Computed values

With DFT-PBEsol, we obtain for CoNi (Fd3̄m) a unit cell volume (32 atoms) of 331.5 Å³ and a volume per atom of 10.36 Å³.